| compound | symmetry | observed | theory | result |
|---|---|---|---|---|
| Mg3Ni2Ga | Fd-3m | - | r2SCAN meta-GGA | elastic shear modulus 55.9 GPa; Young's modulus (Y) 138 GPa; Poisson's ratio (μ) 0.24; volumetric mass density 4.65 g/cm^3; bulk modulus −V(∂P/∂V) 87.0 GPa; universal anisotropy index A^U 0.16 |
| LaPt4Al6 | P-6m2 | - | r2SCAN meta-GGA | elastic shear modulus 59.5 GPa; Young's modulus (Y) 158 GPa; Poisson's ratio (μ) 0.33; volumetric mass density 9.58 g/cm^3; bulk modulus −V(∂P/∂V) 150 GPa; universal anisotropy index A^U 0.03 |
| MgCd4Te5 | R3m | - | r²SCAN+rVV10 | elastic shear modulus 13 GPa; Young's modulus (Y) 36 GPa |
| LiZrNiGa | F-43m | - | r2SCAN meta-GGA | elastic shear modulus 81.7 GPa; Young's modulus (Y) 201 GPa; Poisson's ratio (μ) 0.23; volumetric mass density 6.71 g/cm^3; bulk modulus −V(∂P/∂V) 124 GPa; universal anisotropy index A^U 0.26 |
| Ca3Y3ScS8 | R-3m | - | r2SCAN meta-GGA | elastic shear modulus 45.7 GPa; Young's modulus (Y) 112 GPa; Poisson's ratio (μ) 0.23; volumetric mass density 3.32 g/cm^3; bulk modulus −V(∂P/∂V) 69.0 GPa; universal anisotropy index A^U 0.55 |
| Hf2Zr2O | C2/m | - | r2SCAN meta-GGA | elastic shear modulus 70 GPa; Young's modulus (Y) 179 GPa |
| SrCaPdAu | Amm2 | - | r2SCAN meta-GGA | elastic shear modulus 21.7 GPa; Young's modulus (Y) 56.6 GPa; Poisson's ratio (μ) 0.30; volumetric mass density 6.80 g/cm^3; bulk modulus −V(∂P/∂V) 47.5 GPa; universal anisotropy index A^U 0.41 |
| Ta5NbC4 | C2/m | - | r2SCAN meta-GGA | elastic shear modulus 151 GPa; Young's modulus (Y) 382 GPa |
| YNbGe | P4/nmm | - | r2SCAN meta-GGA | elastic shear modulus 56.1 GPa; Young's modulus (Y) 143 GPa; Poisson's ratio (μ) 0.28; volumetric mass density 6.63 g/cm^3; bulk modulus −V(∂P/∂V) 106 GPa; universal anisotropy index A^U 2.2 |
| Ag3PO4 | R3c | Ag3PO4 (P-43n): density = 6.37 g/cm³ | r2SCAN meta-GGA | elastic shear modulus 12.3 GPa; Young's modulus (Y) 35.3 GPa; Poisson's ratio (μ) 0.43; volumetric mass density 6.36 g/cm^3; bulk modulus −V(∂P/∂V) 80.8 GPa; universal anisotropy index A^U 0.90 |
| TaW2 | Fmmm | - | r2SCAN meta-GGA | elastic shear modulus 111 GPa; Young's modulus (Y) 295 GPa; Poisson's ratio (μ) 0.32; volumetric mass density 18.4 g/cm^3; bulk modulus −V(∂P/∂V) 278 GPa; universal anisotropy index A^U 0.17 |
| NiSiTe | Pca21 | - | r2SCAN meta-GGA | elastic shear modulus 65.0 GPa; Young's modulus (Y) 162 GPa; Poisson's ratio (μ) 0.24; volumetric mass density 6.72 g/cm^3; bulk modulus −V(∂P/∂V) 105 GPa; universal anisotropy index A^U 0.54 |
| LaGdO2 | R-3m | - | r2SCAN meta-GGA | elastic shear modulus 80.4 GPa; Young's modulus (Y) 198 GPa; Poisson's ratio (μ) 0.23; volumetric mass density 8.55 g/cm^3; bulk modulus −V(∂P/∂V) 122 GPa; universal anisotropy index A^U 0.30 |
| CuCd2GaTe4 | I-42m | - | r2SCAN meta-GGA | elastic shear modulus 19 GPa; Young's modulus (Y) 50 GPa |
| Zr4TiZn | P4/mmm | - | r2SCAN meta-GGA | elastic shear modulus 36.0 GPa; Young's modulus (Y) 96.0 GPa; Poisson's ratio (μ) 0.33; volumetric mass density 6.32 g/cm^3; bulk modulus −V(∂P/∂V) 96.7 GPa; universal anisotropy index A^U 0.90 |
| Ta4Mo2Fe7 | R-3m | - | r2SCAN meta-GGA | elastic shear modulus 109 GPa; Young's modulus (Y) 275 GPa |
| saltonseaite (K3NaMnCl6) | R-3c | - | r²SCAN+U+rVV10 | elastic shear modulus 13.9 GPa; Young's modulus (Y) 34.7 GPa; Poisson's ratio (μ) 0.25; volumetric mass density 2.39 g/cm^3; bulk modulus −V(∂P/∂V) 23.4 GPa; universal anisotropy index A^U 0.04 |
| TiCl3 | C2/c | TiCl3 (hexagonal): density = 2.64 g/cm³ (298 K) | r²SCAN+U+rVV10 | elastic shear modulus 11.0 GPa; Young's modulus (Y) 27.4 GPa; Poisson's ratio (μ) 0.25; volumetric mass density 2.66 g/cm^3; bulk modulus −V(∂P/∂V) 16.9 GPa; universal anisotropy index A^U 1.8 |
| La2AgZn | Fm-3m | - | r2SCAN meta-GGA | elastic shear modulus 18.1 GPa; Young's modulus (Y) 48.7 GPa; Poisson's ratio (μ) 0.34; volumetric mass density 6.86 g/cm^3; bulk modulus −V(∂P/∂V) 52.0 GPa; universal anisotropy index A^U 1.4 |
| Ti3W4B8 | P42mc | - | r2SCAN meta-GGA | elastic shear modulus 237 GPa; Young's modulus (Y) 565 GPa |
| Nb5GaSb2 | I4/mcm | - | r2SCAN meta-GGA | elastic shear modulus 93.7 GPa; Young's modulus (Y) 238 GPa; Poisson's ratio (μ) 0.27; volumetric mass density 8.84 g/cm^3; bulk modulus −V(∂P/∂V) 174 GPa; universal anisotropy index A^U 0.06 |
| Y2Fe2Rh2IrB4 | Fmmm | - | r2SCAN meta-GGA | elastic shear modulus 108 GPa; Young's modulus (Y) 276 GPa; Poisson's ratio (μ) 0.28; volumetric mass density 8.74 g/cm^3; bulk modulus −V(∂P/∂V) 207 GPa; universal anisotropy index A^U 0.04 |
| Ti4Au6N3 | P4/mmm | - | r2SCAN meta-GGA | elastic shear modulus 47 GPa; Young's modulus (Y) 128 GPa |
| EuAu | Pnma | - | r2SCAN meta-GGA | elastic shear modulus 20.7 GPa; Young's modulus (Y) 54.8 GPa; Poisson's ratio (μ) 0.32; volumetric mass density 10.7 g/cm^3; bulk modulus −V(∂P/∂V) 51.4 GPa; universal anisotropy index A^U 0.43 |
| YHf2Ni9 | R-3m | - | r2SCAN meta-GGA | elastic shear modulus 76.5 GPa; Young's modulus (Y) 201 GPa; Poisson's ratio (μ) 0.32; volumetric mass density 10.2 g/cm^3; bulk modulus −V(∂P/∂V) 183 GPa; universal anisotropy index A^U 0.21 |
| Ca3Ag2Sn3 | Cmcm | - | r2SCAN meta-GGA | elastic shear modulus 29.0 GPa; Young's modulus (Y) 73.2 GPa; Poisson's ratio (μ) 0.26; volumetric mass density 5.49 g/cm^3; bulk modulus −V(∂P/∂V) 51.1 GPa; universal anisotropy index A^U 0.10 |
| La3Ru8B6 | Fmmm | - | r2SCAN meta-GGA | elastic shear modulus 73.8 GPa; Young's modulus (Y) 197 GPa; Poisson's ratio (μ) 0.33; volumetric mass density 8.98 g/cm^3; bulk modulus −V(∂P/∂V) 198 GPa; universal anisotropy index A^U 0.18 |
| Cr2RhIr | Cmmm | - | r2SCAN meta-GGA | elastic shear modulus 116 GPa; Young's modulus (Y) 293 GPa; Poisson's ratio (μ) 0.26; volumetric mass density 12.2 g/cm^3; bulk modulus −V(∂P/∂V) 207 GPa; universal anisotropy index A^U 0.99 |
| Y2ZrP3 | I4/mmm | - | r2SCAN meta-GGA | elastic shear modulus 73.5 GPa; Young's modulus (Y) 179 GPa; Poisson's ratio (μ) 0.22; volumetric mass density 4.72 g/cm^3; bulk modulus −V(∂P/∂V) 105 GPa; universal anisotropy index A^U 0.54 |
| LiAgGa2Se4 | I-4 | - | r2SCAN meta-GGA | elastic shear modulus 19.0 GPa; Young's modulus (Y) 50.3 GPa; Poisson's ratio (μ) 0.32; volumetric mass density 4.91 g/cm^3; bulk modulus −V(∂P/∂V) 47.2 GPa; universal anisotropy index A^U 0.85 |
| Ca5Mo2N7 | P-1 | - | r2SCAN meta-GGA | elastic shear modulus 41.8 GPa; Young's modulus (Y) 108 GPa; Poisson's ratio (μ) 0.29; volumetric mass density 3.71 g/cm^3; bulk modulus −V(∂P/∂V) 82.4 GPa; universal anisotropy index A^U 0.49 |
| YAgO2 | R-3m | - | r2SCAN meta-GGA | elastic shear modulus 30.9 GPa; Young's modulus (Y) 85.2 GPa; Poisson's ratio (μ) 0.38; volumetric mass density 5.76 g/cm^3; bulk modulus −V(∂P/∂V) 113 GPa; universal anisotropy index A^U 6.0 |